Q: What does r²SCAN with HSE06 band edges give for NiSi on β-Ga2O3(010) (remark: this method failed its lab check)?
A: The barrier height Φ$_{Bn}$ is 0.55 eV and the barrier height Φ$_{Bp}$ is 3.64 eV.

Task: estimate the r²SCAN with HSE06 band edges result for PtGe$_{2}$ on Ge(111).
Answer: barrier height Φ$_{Bn}$ 0.71 eV and barrier height Φ$_{Bp}$ -0.06 eV

Q: What does r²SCAN+rVV10 with HSE06 band edges give for an Au(111) coating on MgO(110) (rock salt structure)?
A: The barrier height Φ$_{Bn}$ is 3.92 eV.

Task: estimate the r²SCAN with HSE06 band edges result for Zr$_{3}$Ir on AlGaAs$_{2}$(001) (remark: this method failed its lab check).
Answer: barrier height Φ$_{Bn}$ 0.68 eV and barrier height Φ$_{Bp}$ 1.06 eV

Task: estimate the r²SCAN+rVV10 with HSE06 band edges result for monolayer MoSe2 on Ta(110) (remark: this method failed a lab check: a barrier's change between two contacts, against spectra).
Answer: barrier height Φ$_{Bn}$ 0.833 eV and barrier height Φ$_{Bp}$ 0.972 eV

Task: estimate the r²SCAN+rVV10 with HSE06 band edges result for the tetragonal TiGa$_{3}$(112)/cubic PrN(100) interface (remark: this method failed a lab check: a barrier's change between two metals on one substrate; 4f levels left out).
Answer: barrier height Φ$_{Bn}$ -0.510 eV and barrier height Φ$_{Bp}$ 0.928 eV

Q: What does r²SCAN with HSE06 band edges give for ErSi on Ge(001) (remark: this method failed a lab check: a barrier's change between two nitrides or other such compounds on Si or Ge; 4f levels left out)?
A: The barrier height Φ$_{Bn}$ is 0.401 eV and the barrier height Φ$_{Bp}$ is 0.251 eV.

Task: estimate the r²SCAN+rVV10 with HSE06 band edges result for I41md TaP(001) on P-4m2 InGaP2(100) [zincblende (110)] (remark: this method failed a lab check: a barrier's change between two metals on one substrate).
Answer: barrier height Φ$_{Bn}$ 1.07 eV and barrier height Φ$_{Bp}$ 0.71 eV

Q: What does r²SCAN with HSE06 band edges give for Ru on ZnSe(110) (remark: this method failed a lab check: a barrier's change between two contacts on one III–V crystal; this method failed a lab check: a barrier's change between two nitrides or other such compounds on Si or Ge)?
A: The barrier height Φ$_{Bn}$ is 0.68 eV and the barrier height Φ$_{Bp}$ is 1.61 eV.

Q: What does r²SCAN with HSE06 band edges give for TiSi on GaN(000-1) (remark: this method failed its lab check)?
A: The barrier height Φ$_{Bn}$ is 0.24 eV and the barrier height Φ$_{Bp}$ is 2.91 eV.

Q: What does r²SCAN with hybrid band edges give for amorphous Si0.9Ho0.1O1.95 on Si (remark: a learned potential made the glass; this method failed its lab check; 4f levels left out)?
A: The conduction band discontinuity (insulator relative to the semiconductor) is 2.979 eV and the valence band discontinuity (hole barrier) is 4.605 eV.

Q: What does r²SCAN with HSE06 band edges give for Au on In$_{2}$AsP(001) (remark: this method failed a lab check: a barrier's change between two contacts on one III–V crystal; this method failed a lab check: a barrier's change between two nitrides or other such compounds on Si or Ge)?
A: The barrier height Φ$_{Bn}$ is 0.06 eV and the barrier height Φ$_{Bp}$ is 0.69 eV.

Task: estimate the r²SCAN+rVV10 with HSE06 band edges result for the rhombohedral Ti$_{2}$O$_{3}$(01-12)/HfO$_{2}$(210) (Pca2$_{1}$) interface (remark: this method failed a lab check: a barrier's change between two metals on one substrate).
Answer: barrier height Φ$_{Bn}$ 1.74 eV and barrier height Φ$_{Bp}$ 4.30 eV

Q: What does r²SCAN with HSE06 band edges give for Ta$_{2}$AlC on CdZnTe$_{2}$(001) (remark: this method failed its lab check)?
A: The barrier height Φ$_{Bn}$ is 0.37 eV and the barrier height Φ$_{Bp}$ is 1.10 eV.

Task: estimate the r²SCAN with HSE06 band edges result for Ni$_{3}$Sb on ZnO(000-1) (remark: this method failed its lab check).
Answer: barrier height Φ$_{Bn}$ 0.51 eV and barrier height Φ$_{Bp}$ 1.99 eV

Q: What does r²SCAN with HSE06 band edges give for TiN on AlGaSb$_{2}$(110) (remark: this method failed a lab check: a barrier's change between two contacts on one III–V crystal; this method failed a lab check: a barrier's change between two nitrides or other such compounds on Si or Ge)?
A: The barrier height Φ$_{Bn}$ is 0.58 eV and the barrier height Φ$_{Bp}$ is 0.27 eV.

Task: estimate the r²SCAN with hybrid band edges result for a-Zn$_{0.9}$Hf$_{0.1}$O$_{0.67}$N$_{0.29}$ on top of GaN (remark: a learned potential made the glass; this method failed a lab check: barrier for electrons).
Answer: conduction band discontinuity (insulator relative to the semiconductor) -0.664 eV

Q: What does r²SCAN+rVV10 with HSE06 band edges give for the tetragonal NbGa$_{3}$(101)/monoclinic Al$_{2}$Ge$_{2}$O$_{7}$(100) interface (remark: this method failed a lab check: a barrier's change between two metals on one substrate)?
A: The barrier height Φ$_{Bn}$ is 1.36 eV and the barrier height Φ$_{Bp}$ is 4.30 eV.

Q: What does r²SCAN+rVV10 with HSE06 band edges give for the orthorhombic CaTi$_{2}$O$_{4}$(001)/orthorhombic InS(010) interface (remark: this method failed a lab check: a barrier's change between two metals on one substrate)?
A: The barrier height Φ$_{Bn}$ is 0.81 eV and the barrier height Φ$_{Bp}$ is 1.07 eV.

Task: estimate the r²SCAN+rVV10 with HSE06 band edges result for the cubic LaPd$_{3}$(100)/orthorhombic Ba$_{2}$ZnAs$_{2}$(010) interface (remark: this method failed a lab check: a barrier's change between two metals on one substrate).
Answer: barrier height Φ$_{Bn}$ 0.634 eV and barrier height Φ$_{Bp}$ 0.482 eV

Task: estimate the r²SCAN+rVV10 with HSE06 band edges result for the tetragonal W$_{5}$Si$_{3}$(100)/SiC(100) (F-43m) interface (remark: this method failed a lab check: a barrier's change between two metals on one substrate).
Answer: barrier height Φ$_{Bn}$ 0.37 eV and barrier height Φ$_{Bp}$ 1.85 eV

Task: estimate the r²SCAN with HSE06 band edges result for WB2 on AlSb(001) (remark: this method failed its lab check).
Answer: barrier height Φ$_{Bn}$ 0.89 eV and barrier height Φ$_{Bp}$ 0.68 eV

Task: estimate the r²SCAN+rVV10 with HSE06 band edges result for monolayer PdS2 on PtTe2 (remark: this method failed a lab check: a barrier's change between two contacts, against spectra).
Answer: barrier height Φ$_{Bn}$ 0.488 eV and barrier height Φ$_{Bp}$ 1.749 eV

Q: What does r²SCAN+rVV10 with HSE06 band edges give for the tetragonal MoSi$_{2}$(101)/cubic Li$_{2}$O(111) interface (remark: this method failed a lab check: a barrier's change between two metals on one substrate)?
A: The barrier height Φ$_{Bn}$ is 4.68 eV and the barrier height Φ$_{Bp}$ is 1.98 eV.

Task: estimate the r²SCAN+rVV10 with HSE06 band edges result for Fm-3m Co2FeGa(100) on I41/a BaMoO4(001) (remark: this method failed a lab check: a barrier's change between two metals on one substrate).
Answer: barrier height Φ$_{Bn}$ 1.12 eV and barrier height Φ$_{Bp}$ 4.40 eV

Q: What does r²SCAN with HSE06 band edges give for CaBi$_{2}$ on ZnTe(001) (remark: this method failed its lab check)?
A: The barrier height Φ$_{Bn}$ is 0.29 eV and the barrier height Φ$_{Bp}$ is 1.67 eV.

Task: estimate the r²SCAN+rVV10 with HSE06 band edges result for the tetragonal MoB(001)/tetragonal PbTiO$_{3}$(100) interface (remark: this method failed a lab check: a barrier's change between two metals on one substrate).
Answer: barrier height Φ$_{Bn}$ 0.39 eV and barrier height Φ$_{Bp}$ 2.47 eV

Task: estimate the r²SCAN+rVV10 with HSE06 band edges result for the hexagonal V$_{2}$AlC(0001)/orthorhombic Sb$_{2}$S$_{3}$(101) interface (remark: this method failed a lab check: a barrier's change between two metals on one substrate).
Answer: barrier height Φ$_{Bn}$ 1.05 eV and barrier height Φ$_{Bp}$ 0.74 eV

Q: What does r²SCAN+rVV10 with HSE06 band edges give for P63/mmc Ta2AlC(0001) on I4mm BaSrTi2O6(100) [perovskite (110)] (remark: this method failed a lab check: a barrier's change between two metals on one substrate)?
A: The barrier height Φ$_{Bn}$ is 0.08 eV and the barrier height Φ$_{Bp}$ is 3.23 eV.

Q: What does r²SCAN with HSE06 band edges give for Gd$_{3}$Si$_{5}$ on Si(001), with B segregation (remark: this method failed its lab check; 4f levels left out)?
A: The barrier height Φ$_{Bn}$ is 0.27 eV and the barrier height Φ$_{Bp}$ is 0.85 eV.

Task: estimate the r²SCAN+rVV10 with HSE06 band edges result for a Nb(110) coating on SrO(001) (rock salt structure).
Answer: barrier height Φ$_{Bn}$ 0.779 eV

Task: estimate the r²SCAN with HSE06 band edges result for RhSn on SiGe(110) (remark: this method failed its lab check).
Answer: barrier height Φ$_{Bn}$ 0.74 eV and barrier height Φ$_{Bp}$ 0.29 eV